DFT results

Formula, Symmetry, Case, Theory, Result
TiNa₂O₃, C2/c, at a temperature of 600 K, DFT-r2SCAN, cubic forces at classical thermal displacements percent of harmonic 24; four phonon percent of heat carrying phonons scattering 12; tunnelling percent of conductivity 17
ScSbSe₃, P2₁/m, at a temperature of 600 K, r2SCAN+rVV10, cubic forces at classical thermal displacements percent of harmonic 27; four phonon percent of heat carrying phonons scattering 8; tunnelling percent of conductivity 8
Hf₂N₂S, Immm, at a temperature of 600 K, DFT-r2SCAN, cubic forces at classical thermal displacements percent of harmonic 18; four phonon percent of heat carrying phonons scattering 15; tunnelling percent of conductivity 3
RhPtAgO₄, Imma, at a temperature of 600 K, DFT-r2SCAN, cubic forces at classical thermal displacements percent of harmonic 19; four phonon percent of heat carrying phonons scattering 12; tunnelling percent of conductivity 13
RhNb₃, Pm3̄n, at a temperature of 600 K, DFT-r2SCAN, cubic forces at classical thermal displacements percent of harmonic 15; four phonon percent of heat carrying phonons scattering 13; tunnelling percent of conductivity 2
2H-PbI₂, -, at a temperature of 300 K, r2SCAN+rVV10, cubic forces at classical thermal displacements percent of harmonic 28; four phonon percent of heat carrying phonons scattering 18; tunnelling percent of conductivity 6
ZnMg₂F₆, Pnnm, at a temperature of 600 K, DFT-r2SCAN, cubic forces at classical thermal displacements percent of harmonic 29; four phonon percent of heat carrying phonons scattering 12; tunnelling percent of conductivity 23
AgGaAl4S8, P-42m, at 300 K, DFT-r2SCAN, cubic forces at classical thermal displacements percent of harmonic 17; four phonon percent of heat carrying phonons scattering 14; tunnelling percent of conductivity 6
2H delafossite InCuO₂, -, at a temperature of 600 K, DFT-r2SCAN, cubic forces at classical thermal displacements percent of harmonic 27; four phonon percent of heat carrying phonons scattering 17; tunnelling percent of conductivity 2
MoCl3, P-31c, at 300 K, r2SCAN+U+rVV10, cubic forces at classical thermal displacements percent of harmonic 18; four phonon percent of heat carrying phonons scattering 12
Sn₃Ca₉N₂, P3̄m1, at a temperature of 300 K, DFT-r2SCAN, cubic forces at classical thermal displacements percent of harmonic 16; four phonon percent of heat carrying phonons scattering 9; tunnelling percent of conductivity 7
AuLiF₄, C2/c, at a temperature of 300 K, DFT-r2SCAN, cubic forces at classical thermal displacements percent of harmonic 19; four phonon percent of heat carrying phonons scattering 12; tunnelling percent of conductivity 14
TiPdTeO₆, P3̄1c, at a temperature of 300 K, DFT-r2SCAN, cubic forces at classical thermal displacements percent of harmonic 14; four phonon percent of heat carrying phonons scattering 4; tunnelling percent of conductivity 4
ordered Ge₀.₂₅Si₀.₇₅, P4̄m2, at a temperature of 600 K, DFT-r2SCAN, cubic forces at classical thermal displacements percent of harmonic 19; four phonon percent of heat carrying phonons scattering 12; tunnelling percent of conductivity 0.00
KCuHfS3, Cmcm, at 300 K, DFT-r2SCAN, cubic forces at classical thermal displacements percent of harmonic 22; four phonon percent of heat carrying phonons scattering 18; tunnelling percent of conductivity 6
CaN, C2/m, at 600 K, DFT-r2SCAN, cubic forces at classical thermal displacements percent of harmonic 28
CaCuGeO4·H2O, P21/c, at 600 K, DFT-r2SCAN, cubic forces at classical thermal displacements percent of harmonic 24; tunnelling percent of conductivity 27
InMgAgSe₃, Cm, at a temperature of 300 K, r2SCAN+rVV10, cubic forces at classical thermal displacements percent of harmonic 23; four phonon percent of heat carrying phonons scattering 38; tunnelling percent of conductivity 8
h-BN, P63/mmc, at 300 K, r2SCAN+rVV10, cubic forces at classical thermal displacements percent of harmonic 9; four phonon percent of heat carrying phonons scattering 9; tunnelling percent of conductivity 0.00